According to G0W0 with spin-orbit coupling, BeGa2S4 (space group I-4) has a calculated band gap of 4.4 eV.
According to r2SCAN+rVV10, monoclinic Rb$_{2}$SrPaS$_{4}$ (space group P2/m, monoclinic) has a calculated band gap of 0.6 eV.